r2SCAN, from the Fermi surface run on LaCu2Ga8 (space group No. 139) finished: mean plasma frequency = 5.05 eV
r2SCAN, from the Fermi surface run on PtTe (space group R-3m) finished: mean plasma frequency = 6.24 eV
r2SCAN+rVV10, from the Fermi surface run on Pd5Te (space group C2/m) finished: mean plasma frequency = 3.50 eV